CrMn2Pt9 in P4/mmm was studied in r²SCAN, where its N(EF) with SOC equals 0.97 per eV per atom and its atomisation energy per atom including spin-orbit effects equals 5.12 eV per atom.
La3Mg3PdPt2 in P-62m was studied in r²SCAN, where its N(EF) with SOC equals 0.76 per eV per atom.
La12RuIr6 in R-3 was studied in r²SCAN, where its N(EF) with SOC equals 0.53 per eV per atom and its atomisation energy per atom including spin-orbit effects equals 5.41 eV per atom.
Ni2HfSe3 in P21/m was studied in r2SCAN+rVV10, where its N(EF) with SOC equals 0.52 per eV per atom.
Within r2SCAN+rVV10, In2Sb3 in R-3m is found to have a N(EF) with SOC of 0.39 per eV per atom.
Within r²SCAN, ZnCo2Te4 in Fd-3m is found to have a N(EF) with SOC of 0.39 per eV per atom.
Mn2CoPt8 in C2/m was studied in r²SCAN, where its N(EF) with SOC equals 0.71 per eV per atom and its atomisation energy per atom including spin-orbit effects equals 5.07 eV per atom.
Within r²SCAN, Y2Pt2In in P4/mbm is found to have a N(EF) with SOC of 0.64 per eV per atom.
Within r²SCAN, Ru2PdPt9 in P4/mmm is found to have a N(EF) with SOC of 1.22 per eV per atom.
Mo2Pd3Pt in Pmm2 was studied in r²SCAN, where its N(EF) with SOC equals 0.66 per eV per atom.
Within r2SCAN+rVV10, In3BiSe in P2_1/m is found to have a N(EF) with SOC of 0.03 per eV per atom.
CuIrO4 in I4_1md was studied in r²SCAN, where its N(EF) with SOC equals 0.32 per eV per atom and its atomisation energy per atom including spin-orbit effects equals 4.37 eV per atom.
Hf4Rh5Pt in C2/m was studied in r²SCAN, where its N(EF) with SOC equals 0.32 per eV per atom and its atomisation energy per atom including spin-orbit effects equals 6.54 eV per atom.
ZrPd5Pt2 in Pbam was studied in r²SCAN, where its N(EF) with SOC equals 0.71 per eV per atom.
Within r²SCAN, SrZnIO6 in P312 is found to have a N(EF) with SOC of 0.59 per eV per atom.
Ta2Nb5Cr in Pbam was studied in r²SCAN, where its N(EF) with SOC equals 0.97 per eV per atom and its atomisation energy per atom including spin-orbit effects equals 6.23 eV per atom.